When CrFeGe (P-3m1) is calculated with r2SCAN, the mean atomic volume is 12.8 Å^3/atom.
When Mg5PdIn2 (No. 139) is calculated with r2SCAN, the plasma energy is 7.12 eV, the rms band velocity at the Fermi level is 10.7 ×10⁵ m/s, the product of resistivity and mean free path is 10.9 ×10⁻¹⁶ Ω m², the minimum unscreened plasma frequency is 6.69 eV, the maximum plasma energy ħω_p is 7.33 eV and the electrical resistivity times electron mean free path (ρ·λ) for transport along the best axis is 10.5 ×10⁻¹⁶ Ω m².
When C14H10N4 (No. 14) is calculated with r²SCAN+rVV10, the Bader volume averaged over C sites is 9.4 Å^3, the Bader volume averaged over H sites is 5.4 Å^3 and the Bader volume averaged over N sites is 21.6 Å^3.
We ran PBEsol on K3InI4 (No. 139) (uniaxial strain ∥ [100]: +2%) (remark: without LO-TO splitting) and found that its highest Γ-point phonon frequency is 113 cm^-1.